| Crystal | Space group | System | Functional | Volume [Å³/atom] |
|---|---|---|---|---|
| wolframite-type gallium tantalate | P2/c | biaxial ε∥ = +3%, (001) plane | r2SCAN meta-GGA | 11.0 |